Y2NiPt3Ga2 [P3m1] was studied in r²SCAN, where its occupation n_4d per Y atom equals 2.0, its mean energy of the filled yttrium 4d states measured from the Fermi level equals -2.82 eV, its occupation n_3d per Ni atom equals 8.9, its mean energy of the filled nickel 3d states measured from the Fermi level equals -1.48 eV, its occupation n_5d per Pt atom equals 9.0 and its mean energy of the filled platinum 5d states measured from the Fermi level equals -3.55 eV.

Within r²SCAN, KTP-type RbSnO(AsO4) is found to have an occupation n_4s per As atom of 0.5, an As 4s-band center vs. VBM (occupied states) of -8.80 eV, an occupation n_4p per As atom of 1.2, an As 4p-band center vs. VBM (occupied states) of -4.84 eV, an occupation n_2p per O atom of 5.0 and an O 2p-band center vs. VBM (occupied states) of -2.31 eV.

Within r²SCAN+rVV10, K2CdGeTe4 [I-42m] is found to have an occupation n_3p per K atom of 6.0, a K 3p-band center vs. VBM (occupied states) of -13.75 eV, an occupation n_4d per Cd atom of 10, a Cd 4d-band center vs. VBM (occupied states) of -8.10 eV, an occupation n_4s per Ge atom of 1.4 and a Ge 4s-band center vs. VBM (occupied states) of -8.79 eV.

Within r²SCAN, Ag5PSe6 [C2/m] is found to have an occupation n_4d per Ag atom of 9.7, a mean energy of the filled silver 4d states measured from the Fermi level of -4.18 eV, an occupation n_3p per P atom of 2.9, an occupation n_4p per Se atom of 4.6 and a mean energy of the filled selenium 4p states measured from the Fermi level of -3.27 eV.

C18H14Cl4N2O6 [P-1] was studied in r²SCAN+rVV10, where its occupation n_2p per C atom equals 2.6, its C 2p-band center vs. VBM (occupied states) equals -5.27 eV, its occupation n_1s per H atom equals 0.6, its H 1s-band center vs. VBM (occupied states) equals -6.46 eV, its occupation n_2p per O atom equals 4.8 and its O 2p-band center vs. VBM (occupied states) equals -2.97 eV.

Within r²SCAN+rVV10, C24H12Br2F8N6O2 [P-1] is found to have an occupation n_2p per N atom of 3.3, a N 2p-band center vs. VBM (occupied states) of -4.09 eV, an occupation n_4p per Br atom of 4.9, a Br 4p-band center vs. VBM (occupied states) of -2.66 eV, an occupation n_2p per F atom of 5.2 and a F 2p-band center vs. VBM (occupied states) of -6.42 eV.

Within r²SCAN+rVV10, In4SnBr6 [P4/mnc] is found to have an occupation n_5s per In atom of 1.9, an In 5s-band center vs. VBM (occupied states) of -2.85 eV, an occupation n_5p per In atom of 0.9, an occupation n_5s per Sn atom of 1.9, a Sn 5s-band center vs. VBM (occupied states) of -5.05 eV and an occupation n_5p per Sn atom of 1.5.

Mg16WAl12 [R3m] was studied in r²SCAN, where its occupation n_5d per W atom equals 5.6, its mean energy of the filled tungsten 5d states measured from the Fermi level equals -1.62 eV, its occupation n_3p per Al atom equals 3.0 and its mean energy of the filled aluminum 3p states measured from the Fermi level equals -3.25 eV.

Within r²SCAN, BaRh2Ga3 [Cmcm] is found to have an occupation n_4p per Ga atom of 2.2 and a mean energy of the filled gallium 4p states measured from the Fermi level of -3.14 eV.

Within r²SCAN+U, Cs3NpBr6 [P2_1/c] is found to have an occupation n_5p per Cs atom of 6.0, a Cs 5p-band center vs. VBM (occupied states) of -7.99 eV, an occupation n_6d per Np atom of 1.7, an occupation n_5f per Np atom of 4.2, a Np 5f-band center vs. VBM (occupied states) of -0.31 eV and an occupation n_4p per Br atom of 5.6.

Y2Rh3IrGa4 [P-4m2] was studied in r²SCAN, where its occupation n_4s per Ga atom equals 1.1, its mean energy of the filled gallium 4s states measured from the Fermi level equals -7.14 eV, its occupation n_4p per Ga atom equals 2.1 and its mean energy of the filled gallium 4p states measured from the Fermi level equals -3.28 eV.

Within r²SCAN, Ba6MgCu2 [Immm] is found to have an occupation n_5p per Ba atom of 6.0, a mean energy of the filled barium 5p states measured from the Fermi level of -14.46 eV, an occupation n_3d per Cu atom of 9.9 and a mean energy of the filled copper 3d states measured from the Fermi level of -2.70 eV.

Within r²SCAN, La2ZnAs4 [I-4m2] is found to have an occupation n_5d per La atom of 2.1, an occupation n_4f per La atom of 0.2, a mean energy of the filled lanthanum 4f states measured from the Fermi level of -1.31 eV, an occupation n_3d per Zn atom of 9.9, a mean energy of the filled zinc 3d states measured from the Fermi level of -6.99 eV and an occupation n_4s per As atom of 1.7.

Tl2AgYCl6 [P2_1/c] was studied in r²SCAN+rVV10, where its occupation n_3p per Cl atom equals 5.5 and its Cl 3p-band center vs. VBM (occupied states) equals -2.32 eV.

Within r²SCAN, Ga2Mo3O12 [Pbcn] is found to have an occupation n_2p per O atom of 4.8 and an O 2p-band center vs. VBM (occupied states) of -1.94 eV.

SrAgPuS3 [Cmcm] was studied in r²SCAN, where its occupation n_4d per Ag atom equals 9.7, its Ag 4d-band center vs. VBM (occupied states) equals -4.70 eV, its occupation n_6d per Pu atom equals 2.1, its occupation n_5f per Pu atom equals 5.3, its Pu 5f-band center vs. VBM (occupied states) equals -0.85 eV and its occupation n_3p per S atom equals 4.9.

LaGaGe [Cc] was studied in r²SCAN, where its occupation n_4p per Ga atom equals 2.1, its mean energy of the filled gallium 4p states measured from the Fermi level equals -3.27 eV, its occupation n_4s per Ge atom equals 1.2, its mean energy of the filled germanium 4s states measured from the Fermi level equals -9.17 eV, its occupation n_4p per Ge atom equals 2.8 and its mean energy of the filled germanium 4p states measured from the Fermi level equals -3.14 eV.

Within r²SCAN, rutile HfO2 [P42/mnm] is found to have an occupation n_5d per Hf atom of 1.6, a Hf 5d-band center vs. VBM (occupied states) of -3.34 eV, an occupation n_2p per O atom of 5.0 and an O 2p-band center vs. VBM (occupied states) of -2.33 eV.

PbTiTeO6 [P-31c] was studied in r²SCAN, where its occupation n_5s per Te atom equals 0.7, its Te 5s-band center vs. VBM (occupied states) equals -9.91 eV, its occupation n_5p per Te atom equals 1.2, its Te 5p-band center vs. VBM (occupied states) equals -5.96 eV, its occupation n_2p per O atom equals 4.9 and its O 2p-band center vs. VBM (occupied states) equals -3.14 eV.

Ga3Sn5 [Cmmm] was studied in r²SCAN, where its occupation n_4s per Ga atom equals 1.5, its mean energy of the filled gallium 4s states measured from the Fermi level equals -5.09 eV, its occupation n_4p per Ga atom equals 1.7, its mean energy of the filled gallium 4p states measured from the Fermi level equals -4.09 eV, its occupation n_5s per Sn atom equals 1.6 and its mean energy of the filled tin 5s states measured from the Fermi level equals -6.51 eV.

ZrVCo [Amm2] was studied in r²SCAN, where its occupation n_4d per Zr atom equals 3.2, its mean energy of the filled zirconium 4d states measured from the Fermi level equals -1.98 eV, its occupation n_3d per V atom equals 4.0, its mean energy of the filled vanadium 3d states measured from the Fermi level equals -1.56 eV, its occupation n_3d per Co atom equals 7.8 and its mean energy of the filled cobalt 3d states measured from the Fermi level equals -2.13 eV.

La6Si2Bi [Immm] was studied in r²SCAN, where its occupation n_5d per La atom equals 2.2, its mean energy of the filled lanthanum 5d states measured from the Fermi level equals -1.41 eV, its occupation n_4f per La atom equals 0.1, its mean energy of the filled lanthanum 4f states measured from the Fermi level equals -1.23 eV, its occupation n_3p per Si atom equals 2.8 and its mean energy of the filled silicon 3p states measured from the Fermi level equals -2.17 eV.

WMo3 [R-3m] was studied in r²SCAN, where its occupation n_5d per W atom equals 4.8, its mean energy of the filled tungsten 5d states measured from the Fermi level equals -3.09 eV, its occupation n_4d per Mo atom equals 5.2 and its mean energy of the filled molybdenum 4d states measured from the Fermi level equals -3.03 eV.

Within r²SCAN+rVV10, C4H10Cl3N2O2U [P-1] is found to have an occupation n_5f per U atom of 3.2, a U 5f-band center vs. VBM (occupied states) of -0.13 eV, an occupation n_2p per C atom of 2.7, a C 2p-band center vs. VBM (occupied states) of -7.83 eV, an occupation n_2p per O atom of 4.9 and an O 2p-band center vs. VBM (occupied states) of -7.55 eV.

C2H5N3NaO4PS [P-1] was studied in r²SCAN+rVV10, where its occupation n_2p per N atom equals 3.9, its N 2p-band center vs. VBM (occupied states) equals -5.70 eV, its occupation n_1s per H atom equals 0.4, its H 1s-band center vs. VBM (occupied states) equals -7.86 eV, its occupation n_3p per S atom equals 4.6 and its S 3p-band center vs. VBM (occupied states) equals -0.95 eV.

Li4BeI6 [Cc] was studied in r²SCAN+rVV10, where its occupation n_5p per I atom equals 5.5 and its I 5p-band center vs. VBM (occupied states) equals -1.36 eV.

Within r²SCAN, Pd7InBi2Sb2 [C2/m] is found to have an occupation n_4d per Pd atom of 9.3, a mean energy of the filled palladium 4d states measured from the Fermi level of -3.07 eV, an occupation n_5s per In atom of 1.2, a mean energy of the filled indium 5s states measured from the Fermi level of -5.96 eV, an occupation n_5p per In atom of 2.0 and a mean energy of the filled indium 5p states measured from the Fermi level of -3.66 eV.

Within r²SCAN, VCo2Rh [P4/mmm] is found to have an occupation n_3d per V atom of 3.9, a mean energy of the filled vanadium 3d states measured from the Fermi level of -2.68 eV, an occupation n_3d per Co atom of 7.7, a mean energy of the filled cobalt 3d states measured from the Fermi level of -2.57 eV, an occupation n_4d per Rh atom of 8.3 and a mean energy of the filled rhodium 4d states measured from the Fermi level of -3.42 eV.

VMnRu [I4mm] was studied in r²SCAN, where its occupation n_3d per V atom equals 3.9, its mean energy of the filled vanadium 3d states measured from the Fermi level equals -2.19 eV, its occupation n_3d per Mn atom equals 5.6, its mean energy of the filled manganese 3d states measured from the Fermi level equals -2.77 eV, its occupation n_4d per Ru atom equals 7.4 and its mean energy of the filled ruthenium 4d states measured from the Fermi level equals -2.94 eV.

Within r²SCAN, monoclinic Cd3TeO6 is found to have an occupation n_2p per O atom of 5.2 and an O 2p-band center vs. VBM (occupied states) of -2.29 eV.

Within r²SCAN, La3Cu2Ag4 [C2/m] is found to have an occupation n_4d per Ag atom of 9.8 and a mean energy of the filled silver 4d states measured from the Fermi level of -5.26 eV.

Within r²SCAN, Y4Rh9Si5 [R-3m] is found to have an occupation n_4d per Y atom of 2.0, a mean energy of the filled yttrium 4d states measured from the Fermi level of -2.65 eV, an occupation n_4d per Rh atom of 8.4, a mean energy of the filled rhodium 4d states measured from the Fermi level of -3.01 eV, an occupation n_3p per Si atom of 2.7 and a mean energy of the filled silicon 3p states measured from the Fermi level of -4.23 eV.